Calculated properties

r²SCAN+SOC predicts that tetragonal AlSc2Y3N6 (space group P4/mmm) has a unit cell volume of 153.5 Å³ and a number of formula units Z of 1.
DFT-PBE predicts that alpha-Al2O3 (space group R-3c) has a unit cell volume (hexagonal axes, Z = 6) of 264.0 Å³.
r²SCAN+rVV10 gives monoclinic Sn4SSe3 (space group Cc) (remark: doubtful: the k-mesh, or the interpolation on it, may be too coarse) a unit cell volume (32 atoms) of 838.9 Å³.
MACE-MPA-0 (machine-learned potential) gives cubic AgNiMg2 (space group Fm-3m) a unit cell volume (16 atoms) of 262.1 Å³ and a volume per atom of 16.38 Å³.
DFT-PBEsol predicts that rhombohedral NbW4 (space group R-3m) has a unit cell volume (hexagonal axes) of 240.0 Å³ and a number of formula units Z of 3.
DFT-PBEsol gives tetragonal Ti2Ge (space group I4/mmm) a unit cell volume of 188.7 Å³ and a number of atoms in the cell of 12.
r²SCAN-L gives monoclinic SnCdO3 (space group P2_1/m) a unit cell volume (Z = 2) of 152.7 Å³.
r²SCAN+rVV10 predicts that CaTe (space group F-43m) has a unit cell volume (Z = 4) of 349.5 Å³ and a volume per atom of 43.69 Å³.
DFT-r2SCAN predicts that hexagonal Cu3C (space group P6_322) has a unit cell volume of 87.24 Å³, a number of atoms in the cell of 8 and a volume per atom of 10.91 Å³.
DFT-HSE06 predicts that tetragonal HfRb2Cl4Br2 (space group I4/m) has a unit cell volume (18 atoms) of 602.8 Å³.
GFN1-xTB (tight binding) predicts that trigonal Al6PAs5 (space group P3m1) has a unit cell volume of 259.1 Å³ and a number of atoms in the cell of 12.
DFT-PBEsol gives tetragonal NiFeNd2O6 (space group P4/mmm) a unit cell volume (Z = 1) of 106.4 Å³.
DFT-PBEsol predicts that tetragonal ZnRhV (space group P4/nmm) has a unit cell volume of 79.12 Å³, a number of formula units Z of 2 and a volume per atom of 13.19 Å³.
DFT-r2SCAN predicts that rhombohedral Ir2La3 (space group R-3) has a unit cell volume (hexagonal axes, Z = 9) of 1199 Å³ and a volume per atom of 26.65 Å³.
PET-OMAD-S (machine-learned potential) predicts that orthorhombic Si2CSn (space group Ama2) has a unit cell volume (Z = 4) of 276.1 Å³.
DFT-r2SCAN gives orthorhombic Hf23PtN12 (space group Pmm2) a unit cell volume of 550.4 Å³, a number of atoms in the cell of 36 and a volume per atom of 15.29 Å³.
HSE06+D3 gives trigonal MoTeSe (space group P-3m1) a unit cell volume of 124.9 Å³ and a number of formula units Z of 2.
r²SCAN+D4 predicts that monoclinic C3N2Cl2O2 (space group C2/m) has a unit cell volume (18 atoms) of 330.1 Å³.
DFT-r2SCAN predicts that tetragonal Au2Cs5Po (space group I4/mcm) has a unit cell volume (32 atoms) of 1587 Å³.
r²SCAN+D4 gives tetragonal UOBr4 (space group I4/m) a unit cell volume (Z = 2) of 374.4 Å³.
DFT-HSE06 gives tetragonal GeTi2C2Sn (space group I-4m2) a unit cell volume of 203.5 Å³ and a number of formula units Z of 2.
DFT (LDA) gives orthorhombic Zn2Hg2CdSe5 (space group Imm2) a unit cell volume (20 atoms) of 507.2 Å³.
DFT-r2SCAN predicts that cubic BiFeV (space group F-43m) has a unit cell volume of 204.4 Å³ and a number of formula units Z of 4.
DFT-PBE gives orthorhombic PtSi2C2Sn (space group Imm2) a unit cell volume of 172.5 Å³, a number of formula units Z of 2 and a volume per atom of 14.37 Å³.